Computed values

Task: estimate the r2SCAN shifted to the HSE06 gap result for La₂ZnRuO₆ in R-3, rhombohedral.
Answer: computed absorption onset relative to the band gap 0.21 eV, direct absorption edge (α = 10 μm⁻¹) 2.09 eV, 589 nm absorption coefficient due to k-conserving transitions 18 per μm and ideal solar conversion efficiency of a 0.5 micron thick PV cell without phonon-assisted absorption 9.8 %

Task: estimate the r2SCAN+rVV10 shifted to the HSE06 gap result for RbLaPuCl₆ in P-31c, trigonal.
Answer: computed absorption onset relative to the band gap 0.00 eV, direct absorption edge (α = 10 μm⁻¹) 1.73 eV, 589 nm absorption coefficient due to k-conserving transitions 5.9 per μm and ideal solar conversion efficiency of a 0.5 micron thick PV cell without phonon-assisted absorption 27.8 %

Q: What does r2SCAN shifted to the HSE06 gap with spin–orbit coupling give for Pb₃Bi₂Se₂S₄ in R-3m, rhombohedral?
A: The computed absorption onset relative to the band gap is 0.23 eV, the direct absorption edge (α = 10 μm⁻¹) is 1.28 eV, the 589 nm absorption coefficient due to k-conserving transitions is 38 per μm and the ideal solar conversion efficiency of a 0.5 micron thick PV cell without phonon-assisted absorption is 6.2 %.

Q: What does r2SCAN+rVV10 shifted to the HSE06 gap give for Ag₃BrCl₂ in Cc, monoclinic?
A: The computed absorption onset relative to the band gap is 0.33 eV, the direct absorption edge (α = 10 μm⁻¹) is 3.90 eV, the 589 nm absorption coefficient due to k-conserving transitions is 0.00 per μm and the ideal solar conversion efficiency of a 0.5 micron thick PV cell without phonon-assisted absorption is 8.9 %.

Task: estimate the r2SCAN+rVV10 shifted to the HSE06 gap result for LiTl₂CuTe₂ in Ibam, orthorhombic.
Answer: computed absorption onset relative to the band gap 0.77 eV, direct absorption edge (α = 10 μm⁻¹) 1.84 eV, 589 nm absorption coefficient due to k-conserving transitions 20 per μm and ideal solar conversion efficiency of a 0.5 micron thick PV cell without phonon-assisted absorption 15.8 %

Q: What does r2SCAN+rVV10 shifted to the HSE06 gap give for C₁₀H₁₁N₃O₂ in P-1, triclinic?
A: The computed absorption onset relative to the band gap is 0.11 eV, the direct absorption edge (α = 10 μm⁻¹) is 2.90 eV, the 589 nm absorption coefficient due to k-conserving transitions is 0.00 per μm and the ideal solar conversion efficiency of a 0.5 micron thick PV cell without phonon-assisted absorption is 7.9 %.

Task: estimate the r2SCAN shifted to the HSE06 gap result for CaAg₂S₂ in P-3m1, trigonal.
Answer: computed absorption onset relative to the band gap 0.07 eV, direct absorption edge (α = 10 μm⁻¹) 3.49 eV, 589 nm absorption coefficient due to k-conserving transitions 3.9 per μm and ideal solar conversion efficiency of a 0.5 micron thick PV cell without phonon-assisted absorption 23.4 %

Q: What does r2SCAN shifted to the HSE06 gap with spin–orbit coupling give for Sr4BiNTe in I4mm?
A: The computed absorption onset relative to the band gap is 0.40 eV, the direct absorption edge (α = 10 μm⁻¹) is 2.52 eV, the 589 nm absorption coefficient due to k-conserving transitions is 6.1 per μm and the ideal solar conversion efficiency of a 0.5 micron thick PV cell without phonon-assisted absorption is 20.1 %.

Task: estimate the r2SCAN+rVV10 shifted to the HSE06 gap result for PrNdGeI₂ in P3m1, trigonal (remark: 4f levels left out).
Answer: computed absorption onset relative to the band gap 0.27 eV, direct absorption edge (α = 10 μm⁻¹) 0.73 eV, 589 nm absorption coefficient due to k-conserving transitions 31 per μm and ideal solar conversion efficiency of a 0.5 micron thick PV cell without phonon-assisted absorption 9.3 %

Task: estimate the r2SCAN+U shifted to the HSE06 gap result for Sr4LaFe4CrO15 in Cm.
Answer: computed absorption onset relative to the band gap 0.00 eV, direct absorption edge (α = 10 μm⁻¹) 1.40 eV, 589 nm absorption coefficient due to k-conserving transitions 26 per μm and ideal solar conversion efficiency of a 0.5 micron thick PV cell without phonon-assisted absorption 32.8 %

Q: What does r2SCAN shifted to the HSE06 gap give for Y2IrO6 in P42/mnm?
A: The computed absorption onset relative to the band gap is 0.11 eV, the direct absorption edge (α = 10 μm⁻¹) is 2.32 eV, the 589 nm absorption coefficient due to k-conserving transitions is 9.0 per μm and the ideal solar conversion efficiency of a 0.5 micron thick PV cell without phonon-assisted absorption is 23.7 %.

Task: estimate the r2SCAN shifted to the HSE06 gap with spin–orbit coupling result for RbBiZnS3 in P21/m.
Answer: computed absorption onset relative to the band gap 0.16 eV, direct absorption edge (α = 10 μm⁻¹) 2.45 eV, 589 nm absorption coefficient due to k-conserving transitions 0.00 per μm and ideal solar conversion efficiency of a 0.5 micron thick PV cell without phonon-assisted absorption 15.7 %

Q: What does r2SCAN+rVV10 shifted to the HSE06 gap give for Rb₃Pd₂Br₇ in I4/mmm, tetragonal?
A: The computed absorption onset relative to the band gap is 0.45 eV, the direct absorption edge (α = 10 μm⁻¹) is 1.58 eV, the 589 nm absorption coefficient due to k-conserving transitions is 70 per μm and the ideal solar conversion efficiency of a 0.5 micron thick PV cell without phonon-assisted absorption is 19.9 %.

Q: What does r2SCAN+rVV10 shifted to the HSE06 gap give for K3CeNp2Te6 in C2/m?
A: The computed absorption onset relative to the band gap is 0.56 eV, the direct absorption edge (α = 10 μm⁻¹) is 2.34 eV, the 589 nm absorption coefficient due to k-conserving transitions is 1.9 per μm and the ideal solar conversion efficiency of a 0.5 micron thick PV cell without phonon-assisted absorption is 14.6 %.

Task: estimate the r2SCAN+rVV10 shifted to the HSE06 gap result for CaSn₂Te₃ in Immm, orthorhombic.
Answer: computed absorption onset relative to the band gap 0.11 eV, direct absorption edge (α = 10 μm⁻¹) 1.36 eV, 589 nm absorption coefficient due to k-conserving transitions 61 per μm and ideal solar conversion efficiency of a 0.5 micron thick PV cell without phonon-assisted absorption 26.4 %

Task: estimate the r2SCAN shifted to the HSE06 gap result for Ce₃Ti₂N₆ in I4/mmm, tetragonal.
Answer: computed absorption onset relative to the band gap 0.00 eV, direct absorption edge (α = 10 μm⁻¹) 1.38 eV, 589 nm absorption coefficient due to k-conserving transitions 3.4 per μm and ideal solar conversion efficiency of a 0.5 micron thick PV cell without phonon-assisted absorption 32.8 %

Q: What does r2SCAN+rVV10 shifted to the HSE06 gap give for Fr₃RbSe₂ in P-4m2, tetragonal?
A: The computed absorption onset relative to the band gap is 0.70 eV, the direct absorption edge (α = 10 μm⁻¹) is 3.41 eV, the 589 nm absorption coefficient due to k-conserving transitions is 0.00 per μm and the ideal solar conversion efficiency of a 0.5 micron thick PV cell without phonon-assisted absorption is 5.5 %.

Task: estimate the r2SCAN shifted to the HSE06 gap result for alpha-boron.
Answer: computed absorption onset relative to the band gap 1.25 eV, direct absorption edge (α = 10 μm⁻¹) 3.77 eV, 589 nm absorption coefficient due to k-conserving transitions 0.00 per μm and ideal solar conversion efficiency of a 0.5 micron thick PV cell without phonon-assisted absorption 1.5 %

Q: What does r2SCAN shifted to the HSE06 gap give for MgPdPt2O6 in Cmmm?
A: The computed absorption onset relative to the band gap is 0.27 eV, the direct absorption edge (α = 10 μm⁻¹) is 2.73 eV, the 589 nm absorption coefficient due to k-conserving transitions is 0.00 per μm and the ideal solar conversion efficiency of a 0.5 micron thick PV cell without phonon-assisted absorption is 12.3 %.

Task: estimate the r2SCAN+rVV10 shifted to the HSE06 gap result for RbPaI₆ in C2/m, monoclinic.
Answer: computed absorption onset relative to the band gap 0.17 eV, direct absorption edge (α = 10 μm⁻¹) 2.94 eV, 589 nm absorption coefficient due to k-conserving transitions 0.00 per μm and ideal solar conversion efficiency of a 0.5 micron thick PV cell without phonon-assisted absorption 11.2 %

Task: estimate the r2SCAN shifted to the HSE06 gap with spin–orbit coupling result for Na₂Pb₃ThS₆ in C2/m, monoclinic.
Answer: computed absorption onset relative to the band gap 0.21 eV, direct absorption edge (α = 10 μm⁻¹) 2.92 eV, 589 nm absorption coefficient due to k-conserving transitions 0.00 per μm and ideal solar conversion efficiency of a 0.5 micron thick PV cell without phonon-assisted absorption 12.9 %

Task: estimate the r2SCAN shifted to the HSE06 gap result for Al2S3 in C2/m.
Answer: computed absorption onset relative to the band gap 1.07 eV, direct absorption edge (α = 10 μm⁻¹) 4.59 eV, 589 nm absorption coefficient due to k-conserving transitions 0.00 per μm and ideal solar conversion efficiency of a 0.5 micron thick PV cell without phonon-assisted absorption 1.1 %

Task: estimate the r2SCAN+rVV10 shifted to the HSE06 gap result for Bi₂SbS₄Cl in C2/m, monoclinic.
Answer: computed absorption onset relative to the band gap 0.65 eV, direct absorption edge (α = 10 μm⁻¹) 1.52 eV, 589 nm absorption coefficient due to k-conserving transitions 23 per μm and ideal solar conversion efficiency of a 0.5 micron thick PV cell without phonon-assisted absorption 9.3 %

Q: What does r2SCAN shifted to the HSE06 gap give for SrB2C2 in I4/mcm?
A: The computed absorption onset relative to the band gap is 0.97 eV, the direct absorption edge (α = 10 μm⁻¹) is 1.87 eV, the 589 nm absorption coefficient due to k-conserving transitions is 80 per μm and the ideal solar conversion efficiency of a 0.5 micron thick PV cell without phonon-assisted absorption is 10.5 %.

Task: estimate the r2SCAN shifted to the HSE06 gap result for CaLa₂NpN₄ in Fmm2, orthorhombic.
Answer: computed absorption onset relative to the band gap 0.41 eV, direct absorption edge (α = 10 μm⁻¹) 1.50 eV, 589 nm absorption coefficient due to k-conserving transitions 18 per μm and ideal solar conversion efficiency of a 0.5 micron thick PV cell without phonon-assisted absorption 20.5 %

Task: estimate the r2SCAN shifted to the HSE06 gap result for Dy₃CuSiSe₇ in P6₃, hexagonal (remark: 4f levels left out).
Answer: computed absorption onset relative to the band gap 0.47 eV, direct absorption edge (α = 10 μm⁻¹) 3.33 eV, 589 nm absorption coefficient due to k-conserving transitions 0.00 per μm and ideal solar conversion efficiency of a 0.5 micron thick PV cell without phonon-assisted absorption 5.6 %

Task: estimate the r2SCAN+rVV10 shifted to the HSE06 gap result for TlCrSnS₄ in Pm, monoclinic.
Answer: computed absorption onset relative to the band gap 1.04 eV, direct absorption edge (α = 10 μm⁻¹) 2.60 eV, 589 nm absorption coefficient due to k-conserving transitions 0.018 per μm and ideal solar conversion efficiency of a 0.5 micron thick PV cell without phonon-assisted absorption 8.0 %